Ga₃AsS₃ (No. 8) | DFT (r2SCAN) | mean longitudinal polar phonon 32 meV
In3AlAs4 (P-43m) | r²SCAN+rVV10 and r²SCAN | mean longitudinal polar phonon 30 meV
Mg2TaN3 (Cmc21) | DFT (r2SCAN) | mean longitudinal polar phonon 88 meV
Ba2Mg2CuP3 (P63/mmc) | DFT (r2SCAN) | mean longitudinal polar phonon 31 meV
Sr₃Pd₂O₆ (No. 15) | DFT (r2SCAN) | mean longitudinal polar phonon 46 meV
tetragonal scheelite bismuth vanadate | DFT (r2SCAN) | mean longitudinal polar phonon 51 meV
MgTa2O6 (P42/mnm) | DFT (r2SCAN) | mean longitudinal polar phonon 88 meV
La₂Bi₂Ti₃O₁₂ (No. 42) | DFT (r2SCAN) | mean longitudinal polar phonon 63 meV
NaNbO₂F₂ (No. 14) | DFT (r2SCAN) | mean longitudinal polar phonon 68 meV
Cd₂Si₂AsP₃ (No. 5) | DFT (r2SCAN) | mean longitudinal polar phonon 37 meV
CaBiO3 (R3) | DFT (r2SCAN) | mean longitudinal polar phonon 56 meV
ScAlCO (No. 166) | DFT (r2SCAN) | mean longitudinal polar phonon 77 meV
zinc selenide (No. 160) | DFT (r2SCAN) | mean longitudinal polar phonon 31 meV
C16H12Ag2N8 (P-1) | r²SCAN+rVV10 and r²SCAN | mean longitudinal polar phonon 19 meV